compound & symmetry & method & remark & result \\
\hline
ZnHf2Ge3Se & P4/nmm, no. 129 & DFT-r2SCAN & - & volume of the unit cell 248.4 Å³; number of formula units Z 2; volume per atom 17.74 Å³ \\
AgCsO & Cmcm, no. 63 & MACE-MPA-0 (machine-learned potential) & - & volume of the unit cell (12 atoms) 368.7 Å³; volume per atom 30.72 Å³ \\
Mn3Se4O12 & P21/c, no. 14 & r2SCAN+U & - & conventional cell volume 482.2 Å³; number of formula units Z 2; volume per atom 12.69 Å³ \\
AlInScN3 & Cm, no. 8 & DFT-PBEsol & - & unit cell volume (24 atoms) 316.8 Å³; volume per atom 13.20 Å³ \\
In2Al3As2Sb3 & R3m & DFT-PBEsol & - & volume of the unit cell (hexagonal axes, 30 atoms) 861.1 Å³ \\
CuInSe2 & P3m1 & DFT-r2SCAN & - & volume of the unit cell (4 atoms) 89.28 Å³ \\
Mn3Al4 & I4/mmm & PET-OMat-S (machine-learned potential) & - & unit cell volume (14 atoms) 179.0 Å³; volume per atom 12.78 Å³ \\
BeAuSb & P63mc, no. 186 & SevenNet-0 (machine-learned potential) & doubtful: it relaxed to a cell whose proportions differ from the given one's by over 8% & conventional cell volume 124.8 Å³; number of formula units Z 2 \\
Cs2SiBrI5 & I4mm, no. 107 & MACE-MPA-0 (machine-learned potential) & - & unit-cell volume (Z = 2) 789.8 Å³; volume per atom 43.88 Å³ \\
Pb2Au2Cu2Zr3 & Amm2, no. 38 & optB88-vdW & - & conventional cell volume (18 atoms) 359.2 Å³ \\
BiAuS2 & P3m1, no. 156 & PET-OMAD-S (machine-learned potential) & - & conventional cell volume 104.6 Å³; number of formula units Z 1 \\
MoIn2B2 & Imm2 & DFT-PBEsol & - & cell volume V (10 atoms) 152.7 Å³ \\
V5RuFe4 & P4/mmm & MACE-MPA-0 (machine-learned potential) & - & unit cell volume (10 atoms) 122.7 Å³; volume per atom 12.27 Å³ \\
Ta2Te9 & C2/c & rev-vdW-DF2 & - & cell volume (Z = 4) 1399 Å³; volume per atom 31.79 Å³ \\
Y2CaTe4 & P2/m, no. 10 & DFT-r2SCAN & - & unit cell volume (Z = 1) 244.3 Å³; volume per atom 34.90 Å³ \\
AlTa4Si & I422, no. 97 & DFT-r2SCAN & - & cell volume 198.1 Å³; number of atoms in the cell 12 \\